First-principles data

Within DFT-r2SCAN, NiCr2Te4 in Fd-3m, cubic is found to have a total spin moment of 4.98 μB per formula unit.
Within DFT-r2SCAN, Sr4ScV3O12 in Im-3m (remark: the magnetic order is undecided) is found to have a net magnetic moment of 0.00 μB per formula unit.